First-principles data

We ran r2SCAN on cubic HgTe [F-43m, #216] and found that its heat of formation is -0.20 eV atom⁻¹. Experimentally, it has a formation enthalpy of -32.2 kJ/mol, or -0.167 eV/atom (cubic, 298 K).

When SrMnZr<sub>2</sub>O<sub>6</sub> [R3, #146] (double counting: following, bands: pbesol, kelvin: 600) is calculated with PBEsol+DMFT at 600 K, the proportion of states on the magnetic ions at the poorer edge of the DMFT band gap, defined as 0 if the gap is absent or set by a broad band is 1 % and the DMFT lasting moment m averaged over the Mn sites is 4.86 μB.

We ran r2SCAN on Pb(IO<sub>3</sub>)<sub>2</sub> [P2<sub>1</sub>/c, #14] and found that its n-type DOS effective mass is 3.5 m₀, its electron effective density of states (Nc) at 300 K is 1.6e+20 cm^-3, its energy difference between the first and second conduction bands is 0.00 eV, its hole effective mass m<sub>h</sub>* is 3.2 m₀, its hole DOS effective mass is 3.9 m₀ and its effective valence band density of states (300 K) is 1.9e+20 cm^-3.

When K<sub>2</sub>PuW<sub>3</sub>O<sub>12</sub> [R-3m, #166] is calculated with r2SCAN, the energy above the hull (EAH) is 83 meV/atom, the cohesive energy (E<sub>coh</sub>) is 5.99 eV atom⁻¹, the crystal density is 6.06 g/cm3 and the ΔH<sub>f</sub> (incl. SOC) is -2.496 eV atom⁻¹.

When ScZn<sub>4</sub>As<sub>2</sub> [P4<sub>2</sub>/mnm, #136] is calculated with optPBE-vdW, the D(E) averaged from about 0.4 eV below to about 0.4 eV above E<sub>F</sub> is 0.472 states/eV per atom.

When K2USbO6 [Fm-3m] is calculated with r²SCAN+U, the n-type DOS effective mass is 4.1 m₀, the electron effective density of states (Nc) at 300 K is 2e+20 cm^-3, the energy difference from the first conduction band to the next with the same spin is 0.15 eV, the hole DOS effective mass is 39 m₀, the effective valence band density of states (300 K) is 6e+21 cm^-3 and the splitting between the top valence band and the next same-spin band is 0.79 eV.

When Zr<sub>2</sub>Pt<sub>2</sub>S<sub>3</sub>Se<sub>5</sub> [Pm, #6] is calculated with r²SCAN+rVV10, the crystal density is 6.556 g/cm3, the mean NN distance is 2.533 Å, the cell length a is 6.387 Å, the b is 3.689 Å, the unit-cell edge length c is 11.44 Å and the conventional unit cell angle β is 90.04 °.

We ran r2SCAN on CsBe<sub>2</sub>Cl<sub>5</sub> [C2, #5] and found that its bulk modulus B is 14 GPa.